Calculated properties

We ran r2SCAN meta-GGA on Cm2Ni2Cu [Immm, no. 71] and found that its plasma frequency is 2.83 eV, its rms Fermi velocity is 3.23 ×10⁵ m/s, its resistivity times mean free path is 21.4 ×10⁻¹⁶ Ω m², its lowest plasma frequency is 2.38 eV, its highest plasma frequency is 3.15 eV and its resistivity times mean free path along best axis is 18.0 ×10⁻¹⁶ Ω m².
We ran r2SCAN meta-GGA on Zr3Zn3O [Fd-3m, no. 227] and found that its plasma frequency is 1.59 eV, its rms Fermi velocity is 1.58 ×10⁵ m/s, its resistivity times mean free path is 34.8 ×10⁻¹⁶ Ω m² and its spin polarisation of current is 8 %.
We ran r2SCAN meta-GGA on Au5Ga2Sn2 [C2/m] and found that its plasma frequency is 5.42 eV, its rms Fermi velocity is 7.99 ×10⁵ m/s, its resistivity times mean free path is 14.2 ×10⁻¹⁶ Ω m², its lowest plasma frequency is 4.68 eV, its highest plasma frequency is 5.82 eV and its resistivity times mean free path along best axis is 12.5 ×10⁻¹⁶ Ω m².
When Hf3RhZn2 [P4/mmm, no. 123] is calculated with r2SCAN meta-GGA, the plasma frequency is 3.44 eV, the rms Fermi velocity is 4.52 ×10⁵ m/s, the resistivity times mean free path is 19.4 ×10⁻¹⁶ Ω m², the lowest plasma frequency is 2.80 eV, the highest plasma frequency is 3.73 eV and the resistivity times mean free path along best axis is 16.7 ×10⁻¹⁶ Ω m².
We ran r2SCAN+rVV10 on CsCuMnSe3 [P21/m, no. 11] and found that its plasma frequency is 1.53 eV, its rms Fermi velocity is 2.07 ×10⁵ m/s, its resistivity times mean free path is 52.0 ×10⁻¹⁶ Ω m², its lowest plasma frequency is 0.52 eV, its highest plasma frequency is 2.11 eV and its resistivity times mean free path along best axis is 29.0 ×10⁻¹⁶ Ω m².
We ran r2SCAN meta-GGA on TiNb2S4 [C2/m, no. 12] and found that its plasma frequency is 2.04 eV, its rms Fermi velocity is 3.08 ×10⁵ m/s, its resistivity times mean free path is 39.8 ×10⁻¹⁶ Ω m², its lowest plasma frequency is 1.07 eV, its highest plasma frequency is 2.77 eV and its resistivity times mean free path along best axis is 24.4 ×10⁻¹⁶ Ω m².
We ran r2SCAN meta-GGA on MgNbNi2 [Fm-3m, no. 225] and found that its plasma frequency is 4.21 eV, its rms Fermi velocity is 3.16 ×10⁵ m/s, its resistivity times mean free path is 9.42 ×10⁻¹⁶ Ω m² and its spin polarisation of current is -2 %.
When CaIrIn4 [Cmcm, no. 63] is calculated with r2SCAN meta-GGA, the plasma frequency is 4.55 eV, the rms Fermi velocity is 6.71 ×10⁵ m/s, the resistivity times mean free path is 16.8 ×10⁻¹⁶ Ω m², the lowest plasma frequency is 3.81 eV, the highest plasma frequency is 5.57 eV and the resistivity times mean free path along best axis is 11.3 ×10⁻¹⁶ Ω m².
We ran r2SCAN+rVV10 on Li3Ba2HgSb4 [P-4m2, no. 115] and found that its plasma frequency is 4.34 eV, its rms Fermi velocity is 15.0 ×10⁵ m/s, its resistivity times mean free path is 39.1 ×10⁻¹⁶ Ω m², its lowest plasma frequency is 0.24 eV, its highest plasma frequency is 5.32 eV and its resistivity times mean free path along best axis is 26.1 ×10⁻¹⁶ Ω m².
When La4Ni3Cu [Pmm2, no. 25] is calculated with r2SCAN meta-GGA, the plasma frequency is 3.92 eV, the rms Fermi velocity is 3.91 ×10⁵ m/s, the resistivity times mean free path is 13.4 ×10⁻¹⁶ Ω m², the lowest plasma frequency is 3.06 eV, the highest plasma frequency is 4.62 eV and the resistivity times mean free path along best axis is 9.52 ×10⁻¹⁶ Ω m².
When Sc2Ga3Al [Fmmm, no. 69] is calculated with r2SCAN meta-GGA, the plasma frequency is 4.26 eV, the rms Fermi velocity is 5.57 ×10⁵ m/s, the resistivity times mean free path is 16.7 ×10⁻¹⁶ Ω m², the lowest plasma frequency is 3.66 eV, the highest plasma frequency is 5.12 eV and the resistivity times mean free path along best axis is 12.4 ×10⁻¹⁶ Ω m².
We ran r2SCAN meta-GGA on Al4Si [I4/m, no. 87] and found that its plasma frequency is 11.37 eV, its rms Fermi velocity is 14.0 ×10⁵ m/s, its resistivity times mean free path is 5.53 ×10⁻¹⁶ Ω m², its lowest plasma frequency is 11.33 eV, its highest plasma frequency is 11.38 eV and its resistivity times mean free path along best axis is 5.49 ×10⁻¹⁶ Ω m².